We ran r2SCAN+U on Co2V3W(PO4)6 (P1, #1) and found that its average partial charge on cobalt by Bader partitioning is 1.52 e, its average partial charge on vanadium by Bader partitioning is 2.08 e, its average partial charge on tungsten by Bader partitioning is 2.99 e, its average partial charge on phosphorus by Bader partitioning is 3.90 e and its average partial charge on oxygen by Bader partitioning is -1.49 e.